Calculated properties

As measured, CeCo12B6 (R-3m) has a Sommerfeld coefficient of 115 mJ/(mol K²) (specific heat). When CeCo12B6 (space group R-3m) is calculated with r²SCAN, the E above hull is 0.0 meV/atom, the energy of cohesion is 5.40 eV atom⁻¹, the electronic density of states at the Fermi level N(E<sub>F</sub>) is 0.47 per eV per atom, the γ<sub>band</sub> is 21.1 mJ/(mol K²) and the density is 8.11 g/cc. When ScHf2Rh4Zn (space group R-3m) is calculated with r²SCAN, the E above hull is 20 meV/atom, the energy of cohesion is 5.93 eV atom⁻¹, the electronic density of states at the Fermi level N(E<sub>F</sub>) is 0.59 per eV per atom, the γ<sub>band</sub> is 11.12 mJ/(mol K²), the density is 11.39 g/cc and the formation energy per atom including spin-orbit coupling is -0.939 eV atom⁻¹.